Calculated properties

RhMnCsAs2 [No. 119]
functional: r2SCAN
site moments (Cs): -0.03 μB
site moments (Mn): 3.11 μB
site moments (Rh): -0.49 μB
site moments (As): -0.18 μB

SnSi2S6 [No. 15]
functional: r2SCAN
remark: without LO-TO splitting
highest zone-center phonon frequency: 572 cm-1

YMgIn [P63/mmc]
functional: r2SCAN
unscreened plasma energy of free electrons: 3.06 eV
least unscreened plasma energy over polarisations: 2.75 eV
lowest plasmon: 12.45 eV
sunlight absorbed by an opaque piece: 43 %
daylight through a 10 nm film: 17 %
width of hyperbolic range: 0.00 eV

GaZn2Y2 [No. 65]
functional: r2SCAN
width of hyperbolic range: 0.00 eV
mean interband ε2 from 800 to 2500 nm: 26

Sn2AgLi2 [No. 141]
functional: r2SCAN
highest phonon energy: 40 meV

Rh4LaO8 [No. 166], XPS La 3d signal, reference: fcc lanthanum, in space group 225
functional: r2SCAN
initial state part of the shift: -1.22 eV

BiZnCa [No. 139]
functional: PBEsol
formation energy: -0.40 eV/atom

L10 IrTa
functional: PBEsol+SOC
elastic constant C13: 225.0 GPa
elastic constant C33: 489.9 GPa
elastic constant C44: 149.5 GPa
Poisson's ratio (Hill average): 0.323
longitudinal speed of sound in a polycrystal: 4.800 km/s
transverse speed of sound in a polycrystal: 2.454 km/s

Cu2ZnSiSe4 [Pmn21], Cu 2p3/2 core level
functional: HSE06
binding energy from the valence band top: 929.75 eV

RuZr3 [No. 123]
functional: r2SCAN
elastic constant (C11): 238 GPa
elastic constant (C12): 70.8 GPa
elastic constant (C13): 80.9 GPa
elastic constant (C33): 171 GPa
elastic constant (C44): 59.9 GPa
elastic constant (C66): 42.9 GPa

InLa2MgN [No. 123]
functional: HSE06
bulk modulus: 72 GPa

AgSrSb [No. 187]
functional: MACE-MPA-0 (machine-learned potential)
lowest optical phonon at the zone centre (negative if imaginary): 62.16 cm⁻¹